DFT results

According to HSE06, monoclinic Y2CoIr2Rh [No. 12] has a unit-cell volume (12 atoms) of 201.4 Å³.

At the r²SCAN+rVV10 level, tetragonal AlPS4 [No. 112] shows a volume of the unit cell of 289.1 Å³, a number of formula units Z of 2 and a volume per atom of 24.09 Å³.